Sc₂OSe₂ [No. 12] by Boltzmann equation in r2SCAN -> r2SCAN coherence fraction κ_C/(κ_P + κ_C) at room temperature 3.15 %, κ_L anisotropy (max/min) at room temperature from the r²SCAN phonon BTE 2.50, lowest principal lattice thermal conductivity at room temperature from the phonon Boltzmann equation with r2SCAN force constants 4.29 W/m-K, mean phonon Γ/ω (r2SCAN, 300 K) 1.4 %, average lattice thermal conductivity at room temperature from the Boltzmann transport equation with r2SCAN 7.16 W/m-K